Calculated properties

We ran PBEsol+DMFT on Ni3Pt2 in Immm and found that its largest local d moment surviving at long times in the paramagnet is 0.325 μB, its largest instantaneous d-shell moment m_inst is 1.063 μB and its effective mass enhancement is 1.780. We ran HSE06+BSE on CaO8Sr2V2 in Cm and found that its ground-state direct-exciton binding energy is 1.924 eV, its EX (lowest bright state) is 3.960 eV and its refractive index at 589 nm including excitonic effects is 2.010. When Pd8Ge in I4/mmm is calculated with DFT-PBEsol, the softest optical mode frequency at q = 0 (negative if unstable) is 100.5 cm^-1. We ran DFT (r2SCAN) on MnRuSi2Y(103) in I-4m2 (top layer a half-occupied layer of Mn, then Si) and found that its WF is 3.89 eV.